DFT results

When Zr2TaIn in P4/mmm, no. 123 is calculated with DFT-r2SCAN, the energy above hull is 94 meV/atom, the cohesive energy is 5.60 eV/atom, the states at Fermi level is 0.89 per eV per atom, the unenhanced Sommerfeld coefficient is 8.40 mJ/(mol K²), the density is 9.31 g/cm³ and the formation energy with spin-orbit coupling is -0.173 eV/atom.
We ran DFT-r2SCAN on NbFeRh6 in P4/mmm, no. 123 and found that its energy above hull is 14 meV/atom, its cohesive energy is 5.80 eV/atom, its states at Fermi level is 0.63 per eV per atom, its unenhanced Sommerfeld coefficient is 11.92 mJ/(mol K²) and its density is 11.36 g/cm³.